According to DFT-r2SCAN, Ti₂Ga₃Al₄ [#12] has a resistivity–mean free path product along the worst axis of 22.6 ×10⁻¹⁶ Ω m². According to r2SCAN+rVV10, Ca₆RhPt [#38] has a resistivity–mean free path product along the worst axis of 33.7 ×10⁻¹⁶ Ω m². According to DFT-r2SCAN, YZr [Pmmn] has a resistivity–mean free path product along the worst axis of 42.8 ×10⁻¹⁶ Ω m² and a degree of spin polarization of the current of -10 %. At the DFT-r2SCAN level, FeNi2InN [P4/mmm] shows a resistivity–mean free path product along the worst axis of 29.8 ×10⁻¹⁶ Ω m² and a degree of spin polarization of the current of 14 %. At the DFT-r2SCAN level, Ba₆Ag₅In [#71] shows a resistivity–mean free path product along the worst axis of 27.6 ×10⁻¹⁶ Ω m². At the DFT-r2SCAN level, HfCo₆As₄ [#187] shows a resistivity–mean free path product along the worst axis of 74.6 ×10⁻¹⁶ Ω m². According to DFT-r2SCAN, ZrTi₃Rh₆ [#11] has a resistivity–mean free path product along the worst axis of 25.0 ×10⁻¹⁶ Ω m². According to DFT-r2SCAN, La2Pd3Zn2 [Cmcm] has a resistivity–mean free path product along the worst axis of 22.5 ×10⁻¹⁶ Ω m².